When rhombohedral LiErSe₂(101̄7) surface (R3̄m, No. 166) (a half-occupied layer of Li termination above Se) is calculated with r2SCAN meta-GGA, the surface energy is 0.45 J/m2.
We ran MS2 on K2RuI6 (Fm-3m) and found that its largest spin moment on one atom is 1.330 μB.
When Nb6AuAl (Pm-3) is calculated with r2SCAN meta-GGA, the mean Bader charge (Nb) is 0.33 e, the mean Bader charge (Au) is -1.82 e and the mean Bader charge (Al) is -0.15 e.
When tetragonal TbIr₄B₄ (P4₂/n, No. 86) is calculated with r2SCAN meta-GGA, the electrons per atom (filled shells, Tb 5d) is 2.0, the band centre from the Fermi level (filled shells, Tb 5d) is -3.48 eV, the electrons per atom (filled shells, Ir 5d) is 7.8, the band centre from the Fermi level (filled shells, Ir 5d) is -4.12 eV, the electrons per atom (filled shells, B 2p) is 2.5 and the band centre from the Fermi level (filled shells, B 2p) is -5.45 eV.
We ran r2SCAN+rVV10 on tetragonal MgZn₄Te₅ (I4̄, No. 82) (temperature: 300) and found that its lattice thermal conductivity along c at 300 K by the Boltzmann equation in r2SCAN is 14.10 W/(m K).
When triclinic C₆H₁₀MnN₈O (P1̄, No. 2) is calculated with r2SCAN+rVV10, the magnetic moment is 0.00 μB/atom.
When Mg on the Ba site (MgBa) in orthorhombic Ba₂MgBi₂ (Cmc2₁, No. 36) (site 4a at 0 0.03 0, in the growth that favours it most) is calculated with r2SCAN+rVV10 with HSE06 band edges, the formation energy with Fermi level in mid gap is 0.85 eV.
We ran r2SCAN meta-GGA on hexagonal NdRe₂ (P6₃/mmc, No. 194) and found that its elastic constant (C11) is 243 GPa, its elastic constant (C12) is 187 GPa, its elastic constant (C13) is 164 GPa, its elastic constant (C33) is 247 GPa and its elastic constant (C44) is 11.6 GPa.
We ran r2SCAN+rVV10 on monoclinic Rb₃SmP₂S₈ (P2₁, No. 4) and found that its shear modulus is 10.4 GPa, its Young's modulus is 27.0 GPa, its Poisson ratio is 0.29, its density is 3.26 g/cm³, its hydrostatic bulk modulus is 21.7 GPa and its universal anisotropy index is 1.7.
We ran r2SCAN+U, scaled to measurement on PbSb2O6-type CaSb2O6 (P-31m) and found that its energy of Mn²⁺'s emission from r2SCAN+U is 2.49 eV.
We ran r2SCAN+U on trigonal NiGeTeO₆ (P3̄1c, No. 163) (at 600 K) and found that its lattice thermal conductivity is 6.6 W/(m K), its isotopically pure lattice thermal conductivity is 6.6 W/(m K), its lattice thermal conductivity in 100 nm grains is 4.9 W/(m K), its lattice thermal diffusivity is 1.9 mm²/s, its isochoric heat capacity is 3.54 MJ/(m³ K) and its heat capacity weighted anharmonic linewidth percent of frequency is 2.4.
We ran r2SCAN meta-GGA on monoclinic Eu₂O₂(SO₄) (europium oxysulfate) (C2/c, No. 15) and found that its bulk over shear modulus is 2.50, its longitudinal sound speed is 5.33 km/s, its transverse sound speed is 2.72 km/s, its mean sound speed is 3.05 km/s, its Debye temperature is 392 K and its minimum lattice thermal conductivity is 1.1 W/(m K). As measured, it has a Debye temperature of 360 K (powder, calorimetric, common value for Y, La and Eu compounds, +/-50 K, heat-pulse calorimetry).
When p-type conduction in cubic NH₄BPO₄F (P2₁3, No. 198) is calculated with r2SCAN with spin–orbit coupling (remark: The holes are so heavy that they may hop rather than move in bands, which the calculation assumes), the Seebeck coefficient at 900 K (doping 1e+18 per cm³) is 866 μV/K, the Seebeck coefficient at 900 K (doping 1e+19 per cm³) is 667 μV/K, the Seebeck coefficient at 900 K (doping 1e+20 per cm³) is 469 μV/K and the Seebeck coefficient at 900 K (doping 1e+21 per cm³) is 269 μV/K.
When Ta4InC2S (P-6m2) is calculated with r2SCAN meta-GGA, the reflectance (450 nm) is 45 %, the reflectance (550 nm) is 48 %, the reflectance (633 nm) is 57 % and the reflectance (650 nm) is 59 %.
When FeAlTeO6 (P-31c) is calculated with r2SCAN+U, the field gradient Vzz (Fe) is -0.90 ×10²¹ V/m², the field gradient's asymmetry (Fe) is 0.00, the field gradient Vzz (Al) is 0.58 ×10²¹ V/m², the field gradient's asymmetry (Al) is 0.00, the quadrupole coupling size (Al) is 2.07 MHz and the highest NQR line (Al) is 0.622 MHz.
We ran HSE06 hybrid DFT on orthorhombic CsFeScSe₃ (Cmcm, No. 63) and found that its theoretical least direct gap is 1.77 eV.